| compound | symmetry | functional | mean Bader atomic volume of zirconium [Å³] | mean Bader atomic volume of silver [Å³] |
|---|---|---|---|---|
| ZrAg₅ | C2/m | DFT-r2SCAN | 15.9 | 18.5 |